Computed values

We ran r²SCAN on La9Ga4 (I4/m) and found that its imaginary dielectric function ε<sub>2</sub> (interband only) at 3 eV is 11 and its imaginary dielectric function ε<sub>2</sub> (interband only) at 5 eV is 5.1.
We ran r2SCAN+U on TlMnMoF<sub>6</sub> (P-31c) and found that its m<sub>e</sub>* (DOS) is 1.4 m_0, its CB effective density of states at 300 K is 4.2e+19 cm^-3, its energy difference from the first conduction band to the next with the same spin is 0.27 eV, its opposite-spin CB edge relative to the overall CB minimum is 0.31 eV, its valence-band hole effective mass is 4.2 m_0 and its m*<sub>DOS</sub>,h is 3.6 m_0.
When C<sub>28</sub>H<sub>24</sub>N<sub>2</sub>O<sub>4</sub>Se<sub>4</sub> (P-1) is calculated with HSE06+D3, the theoretical E<sub>g</sub> is 1.84 eV.
We ran r2SCAN+rVV10 on NdP<sub>3</sub>O<sub>9</sub> (C222<sub>1</sub>) and found that its shear modulus μ is 30 GPa and its modulus of elasticity in tension is 80 GPa.
When Sc<sub>8</sub>InSe<sub>3</sub>S<sub>9</sub> (P-3m1) is calculated with r²SCAN, the area fraction of the dominant facet family in the Wulff shape is 81 %, the flatness of the minimum-surface-energy crystal shape is 10.52 and the elongation of the Wulff shape is 1.
We ran r2SCAN+rVV10 with HSE06 band edges on Si(111) (Fd-3m) with a Pr<sub>2</sub>O<sub>2</sub>S(0001) (P-3m1) overlayer, coincidence cell 4 (remark: 4f levels left out) and found that its VBO (Pr<sub>2</sub>O<sub>2</sub>S relative to Si) is -1.87 eV and its CBO (Pr<sub>2</sub>O<sub>2</sub>S relative to Si) is 0.894 eV.
When ZrTiTe<sub>4</sub> (P2/m) (-1.2% biaxial strain in the (100) plane) is calculated with LDA (remark: doubtful: the average over energy may be far from the value at the Fermi level itself, and can even change the other way), the density of states N(E) averaged over approximately E<sub>F</sub> ± 0.2 eV is 0.377 states/eV per atom.
We ran r2SCAN + spin-orbit coupling on Sr<sub>2</sub>PdTiO<sub>6</sub> (Fm-3m) and found that its spin-splitting energy ΔE (VB) is 0.00 meV, its valence-band linear Rashba/Dresselhaus spin-splitting coefficient is 0.00 eV Å, its spin splitting of the conduction band is 0.00 meV and its CB spin-splitting coefficient α is 0.00 eV Å.
When a magnesium-on-silicon antisite in high-pressure clinoenstatite (MgSiO<sub>3</sub>) (C2/c) is calculated with r2SCAN with HSE06 band edges, the ZPL (e⁻ capture at q = -1) is 3.63 eV, the lattice relaxation energy for electron capture by the -1 charge state is 1.35 eV, the ⟨ħω⟩ (e⁻ capture, initial q = -1) is 69 meV, the lower limit of the Huang-Rhys parameter for electron capture at q = -1 is 19.6, the classical nonradiative multiphonon (NMP) barrier for electron capture in charge state -1 is 0.96 eV and the PL peak position for radiative electron capture by the -1 charge state is 2.28 eV.
When Co<sub>2</sub>ZnGa (P4/mmm) is calculated with r2SCAN + spin-orbit coupling, the anisotropy constant K is 3.73 MJ/m³ and the magnetocrystalline anisotropy (MCA) is 0.55 meV per magnetic atom.
When K<sub>2</sub>TeBr<sub>4</sub>I<sub>2</sub> (I4/mmm) is calculated with r²SCAN, the effective mass of electrons is 0.36 m_0.
When Th<sub>3</sub>Am<sub>2</sub>O<sub>9</sub> (I-4m2) is calculated with r²SCAN, the m<sub>e</sub>* (DOS) is 5.2 m_0, the CB effective density of states at 300 K is 3e+20 cm^-3, the energy difference from the first conduction band to the next with the same spin is 0.58 eV, the opposite-spin CB edge relative to the overall CB minimum is 0.92 eV, the valence-band hole effective mass is 4.3 m_0 and the m*<sub>DOS</sub>,h is 4.5 m_0.